Computed values

When NaAlP2S6 (space group C2, monoclinic) is calculated with LDA, the average electron effective mass is 0.47 mₑ. When ZrWSn2S8 (space group C2/m) is calculated with r²SCAN, the calculated bandgap energy is 0.0 eV. We ran r²SCAN on Sr2CaNbO6 (space group C2/m, monoclinic) and found that its g(EF) is 0.60 per eV per atom. We ran r2SCAN+U+rVV10 on Na2Fe3O6 (space group C2/m, monoclinic) and found that its cell volume per atom is 11 Å³/atom.